AlW<sub>2</sub>B<sub>2</sub> [Pmmn]
functional: DFT (r2SCAN)
unit-cell volume (Z = 2): 110.5 Å³

CuRb<sub>2</sub>Cl<sub>4</sub> [Cmce]
functional: vdW-DF-cx
unit-cell volume: 773.6 Å³
number of formula units Z: 4

SnSiO4 [P321]
functional: DFT (r2SCAN)
unit-cell volume: 233.1 Å³
number of formula units Z: 2

CsRbOsO4 [I-4]
functional: hybrid DFT (HSE06)
unit-cell volume: 388.7 Å³
number of formula units Z: 2

Fe<sub>2</sub>GeB<sub>2</sub> [Cmmm]
functional: DFT (r2SCAN)
unit-cell volume (10 atoms): 93.40 Å³

ZrYb<sub>4</sub>N<sub>4</sub> [P2/m]
functional: DFT (r2SCAN)
unit-cell volume: 273.8 Å³
number of formula units Z: 2

ZnPb<sub>2</sub>Ge<sub>2</sub>O<sub>7</sub> [P-42<sub>1</sub>m]
functional: DFT (PBEsol)
unit-cell volume: 362.5 Å³
number of atoms in the cell: 24

Cd<sub>3</sub>PbTe<sub>4</sub> [R3m]
functional: SevenNet-0 (machine-learned potential)
unit-cell volume (hexagonal axes): 931.5 Å³
number of formula units Z: 3